C15 uranium dialuminide, ε_[001] = +2.4%, uniaxial by HSE06 (remark: doubtful) -> atomic volume 19.7 A^3/atom
triclinic CuNi9O10 (space group P-1) by HSE06 -> maximum magnitude of the atomic-sphere moment μ(Ni) 1.68 μ_B, maximum magnitude of the atomic-sphere moment μ(Cu) 0.73 μ_B
NbMoPt14 (space group P4/mmm) by r2SCAN -> reflectivity at 450 nm 68 %, reflectivity at 550 nm 70 %, reflectivity at 633 nm 72 %, reflectivity at 650 nm 72 %
cubic SrNi4In (space group F-43m) by r2SCAN -> nearest-neighbour spacing d(Ni–Ni) 2.48 Å, d_NN(Ni–In) 2.95 Å, d_NN(Sr–Ni) 2.96 Å
rhombohedral Zn2In2S5 (space group R3m) by r2SCAN+rVV10 -> formation energy from the elements -0.78 eV atom⁻¹
hexagonal Hf4CrAlN2 (space group P-6m2) by HSE06 (remark: doubtful) -> D(E) averaged from about 0.2 eV below to about 0.2 eV above E_F 0.464 states/eV per atom
TiSi2(010) (Cmcm) grown on PbS(110) (Fm-3m) by r2SCAN+rVV10 (remark: this method failed a lab check: work of separation) -> ideal work of separation (W_sep) 1.51 J m⁻²
ZnInAsSe (space group R3m), -0.5% biaxial strain in the (0001) plane by HSE06 -> atomic volume 25.8 A^3/atom
rhombohedral RbNa4AuP2 (space group R-3m) by HSE03 (remark: without LO-TO splitting) -> ω_max(Γ) 309 cm⁻¹
Zn3Mg2STe4 (space group R3m), on the lattice of Cd3Mg2STe4 by r2SCAN (remark: without LO-TO splitting) -> ω_max(Γ) 320 cm⁻¹
tungsten disulfide, N_i migration, bulk 2H, net charge 0, unpaired electrons: 1 by CCSD(T) embedded in RPA+ (remark: The program warned of gap_may_close and lost_moment; this method missed its lab check) -> migration barrier in the (0 0 1) plane 2.86 eV
tetragonal ZnSn4 (space group I4/mmm) by r2SCAN -> interband part of Im ε(ω) at a photon energy of 3 eV 5.7, interband part of Im ε(ω) at a photon energy of 5 eV 4.2